* Cl5CsMnZn [C2/c]: r2SCAN+U+rVV10 shifted to the HSE06 gap onset of direct absorption at 1 per μm 5.35 eV, computed onset above band gap 0.42 eV, onset of direct absorption at 10 per μm 5.65 eV, direct absorption at 589 nm 0.00 per μm, efficiency of an ideal solar cell 0.5 μm thick by direct absorption 0.0 %
* Sn4TaTi [I4/mcm]: HSE06 hybrid DFT density of states within about 0.4 eV of the Fermi level 0.430 states/eV per atom